| Crystal | Symmetry | System | Method | Reflectivity at 633 nm (DMFT) [%] | DMFT absorption coefficient at 633 nm [per μm] | DMFT absorption onset (α = 5 μm⁻¹) in the insulating state [eV] | Fraction of incident solar energy absorbed by the 200 nm insulating layer in DMFT [%] |
|---|---|---|---|---|---|---|---|
| monoclinic TiVO₄ | #7 | double counting: following, bands: r2scan, kelvin: 600, wavelength: 633 | r2SCAN+DMFT at 600 K with no U on the anions | 21 | 4.2 | 0.9 | 60 |